Formula, Space group, System, Theory, Remark, Result
Pr4B4O11F2, "C2/c, monoclinic", -, r2SCAN meta-GGA, -, occupation n_2p per F atom 5.6; occupied F 2p band center relative to the valence band maximum -3.71 eV
Ti3GeO8, "C222, orthorhombic", V(Ge) center, r2SCAN with HSE06 band edges, further charges may be stable, unpaired electron count at charge +2 0.00; unpaired electron count at charge +1 1; unpaired electron count at charge 0 2; unpaired electron count at charge -4 0.00
V7W6, R-3m, -, r2SCAN meta-GGA, -, unscreened Drude ħω_p 2.77 eV; smallest principal Drude plasma energy ħω_p 2.53 eV; lowest plasmon energy ħω_pl 23.73 eV; solar absorptance α_s (opaque) 40 %; luminous transmittance T_lum for a 10 nm thin film 13 %; energy width ΔE of the hyperbolic window 0.00 eV
CsTl2F7, Cmmm, -, r2SCAN shifted to the HSE06 gap, -, refractive index for 589 nm light polarised parallel to the a-axis 1.65; refractive index at 589 nm for light polarized along b 1.64; c-axis refractive index at 589 nm 1.63
Sc4CTe2Se, "P2/m, monoclinic", -, r2SCAN meta-GGA, -, single-crystal elastic constant C44 64.1 GPa; single-crystal elastic constant C55 47.6 GPa; single-crystal elastic constant C66 62.8 GPa; single-crystal elastic constant C15 0.5 GPa; single-crystal elastic constant C25 11.7 GPa; single-crystal elastic constant C35 -2.8 GPa
Cs3Pa2UAs6, "C2/m, monoclinic", -, r2SCAN+rVV10, -, cell volume per atom 32.7 A^3/atom
Zr3RhAl3, "Cmcm, orthorhombic", -, r2SCAN meta-GGA, -, mean Bader charge on zirconium atoms 1.17 e; mean Bader charge on rhodium atoms -2.77 e; mean Bader charge on aluminum atoms -0.25 e
Mg3In2Cl8, "C2/m, monoclinic", -, r2SCAN+rVV10, -, distance to the convex hull 38 meV/atom; atomization energy per atom 3.45 eV atom⁻¹; calculated density 2.79 g/cm^3